Simulation summary

When tetragonal SrAuIn<sub>5</sub> intermetallic [P4/mmm, No. 123] is calculated with DFT (r2SCAN), the mean Bader effective charge Q<sub>B</sub> of Sr is 1.25 e, the mean Bader effective charge Q<sub>B</sub> of Au is -1.11 e and the mean Bader effective charge Q<sub>B</sub> of In is -0.03 e.
We ran DFT (r2SCAN) on hexagonal manganese iridium germanide MnIrGe [P-62m, No. 189] and found that its mean Bader effective charge Q<sub>B</sub> of Mn is 0.95 e, its mean Bader effective charge Q<sub>B</sub> of Ir is -0.97 e and its mean Bader effective charge Q<sub>B</sub> of Ge is 0.02 e.